First-principles data

[r2SCAN] tetragonal Ta₇Fe₉Sb₈ (P4̄2m): cell volume per atom = 17.2 A^3/atom
[PBEsol+SOC] tetragonal HfCo₂Si₂ (I4/mmm): ρa(300 K) = 19 μΩ cm, electrical resistivity along the c axis at room temperature = 7.9 μΩ cm